Computed values

Formula, Symmetry, Theory, Result
RaI4, P-1, DFT (PBEsol), polycrystalline transverse sound velocity 0.973 km s⁻¹; θ_D from elastic constants 92.98 K
ScHf3Al8, R3m, DFT (r2SCAN), average volume per atom 17.3 A^3/atom